DFT results

[r2SCAN] In5Bi (R32): resistivity times mean free path along worst axis = 14.8 ×10⁻¹⁶ Ω m²